Simulation summary

r2SCAN + spin-orbit coupling gives electrons in GaAl4P5 in Imm2 a Seebeck coefficient S at T = 300 K and doping concentration 1e+18 cm⁻³ of -466 μV/K, a Seebeck coefficient S at T = 300 K and doping concentration 1e+19 cm⁻³ of -271 μV/K, a Seebeck coefficient S at T = 300 K and doping concentration 1e+20 cm⁻³ of -104 μV/K and a Seebeck coefficient S at T = 300 K and doping concentration 1e+21 cm⁻³ of -32 μV/K.
r2SCAN meta-GGA gives Ca6AgZn in I4/mmm a G-modulus of 13.8 GPa, a Young's modulus of 34.7 GPa, a ν of 0.26, a D_calc of 2.56 g/cc, a B of 24.0 GPa and a universal anisotropy index A^U of 0.23.
r2SCAN meta-GGA predicts that In1 Ir1 Pd1 Zr1 in F-43m has an E_form of -0.72 eV per atom.
GGA-PBEsol gives Pd2 Sr1 Zr1 in P4/mmm (-1% equibiaxial strain in (001)) a lowest ω_opt(Γ) (< 0 if imaginary) of 68.22 cm⁻¹.